First-principles data

r2SCAN+U gives NbV2O7 in Pa-3 a bulk modulus of 86 GPa.
PBEsol, Reuss's bound at 300 K, on the crystal relaxed again in that predicts that Ca3Fe2Si3O12 in Ia-3d has a bulk modulus of 140 GPa. As measured, it has a bulk modulus of 159 GPa (garnet, 300 K, natural sample, K' fixed at 4, high-pressure compression).